Computed values

Formula & Symmetry & Method & Result \\
\hline
KHgAs & P63/mmc & r²SCAN & unit cell volume (Z = 2) 179.3 Å³; volume per atom 29.89 Å³ \\
Si2Ge3 & R-3m & r²SCAN & volume of the unit cell (hexagonal axes) 649.9 Å³; number of atoms in the cell 30 \\
BaSnZr2O6 & Amm2 & PBE & unit cell volume 302.1 Å³; number of formula units Z 2; volume per atom 15.10 Å³ \\
YMnNi4 & Cmmm & r²SCAN & cell volume 167.2 Å³; number of formula units Z 2; volume per atom 13.93 Å³ \\
Cu2SiSe3 & Imm2 & HSE06 & volume of the conventional unit cell 252.5 Å³; number of formula units Z 2; volume per atom 21.04 Å³ \\
Sr3Ni2PuO9 & P-3m1 & r2SCAN+U & unit cell volume 190.3 Å³; number of atoms in the cell 15 \\
RuGaGe & F-43m & PBEsol & volume of the unit cell 198.7 Å³; number of atoms in the cell 12 \\
zinc orthotellurate (Zn3TeO6) & Ia-3 & r²SCAN & unit cell volume (80 atoms) 888.0 Å³ \\
MgNi5P2 & Immm & HSE06 & volume of the conventional unit cell (Z = 2) 193.9 Å³ \\
Ti2NbVO8 & Pmmm & SevenNet-0 (machine-learned potential) & volume of the unit cell 133.7 Å³; number of atoms in the cell 12 \\
RbAu4In6 & P-6m2 & PET-OMat-S (machine-learned potential) & unit cell volume 270.5 Å³; number of atoms in the cell 11; volume per atom 24.59 Å³ \\
Fe2Zn & Cmcm & r²SCAN & unit cell volume (Z = 4) 147.7 Å³; volume per atom 12.31 Å³ \\
V4C2N & P6_3/mmc & r²SCAN & unit cell volume 135.8 Å³; number of formula units Z 2 \\
Ti4GeN3 & P6_3/mmc & r²SCAN & volume of the conventional unit cell 177.4 Å³; number of formula units Z 2; volume per atom 11.09 Å³ \\
chalcopyrite-type ZGP & - & PBE+U & unit cell volume (Z = 4) 327.9 Å³ \\
MoW3Se7Te & P3m1 & GFN1-xTB (tight binding) & volume of the conventional unit cell 226.9 Å³; number of formula units Z 1 \\
Y3Ir2Pd & P4/mmm & r²SCAN & conventional cell volume (Z = 1) 122.5 Å³ \\
trigonal potassium fluorogermanate & - & LDA & unit cell volume 115.0 Å³; number of formula units Z 1 \\
Ga3AlP2As2 & Fmm2 & PET-OMat-S (machine-learned potential) & volume of the conventional unit cell (64 atoms) 1424 Å³ \\
Ta2W2Ir & I4/mmm & LDA & unit cell volume (Z = 2) 159.5 Å³ \\
CaPt6B3 & P-6m2 & r²SCAN & volume of the unit cell 155.5 Å³; number of atoms in the cell 10 \\
Cu2PdAuSn2 & P4/nmm & r²SCAN & conventional cell volume (Z = 2) 207.7 Å³ \\
Mg2Mn & P4/nmm & r²SCAN & volume of the unit cell (Z = 2) 117.9 Å³; volume per atom 19.65 Å³ \\
Cd2AsPSe6 & R3 & optB88-vdW & volume of the unit cell (hexagonal axes, Z = 3) 763.5 Å³ \\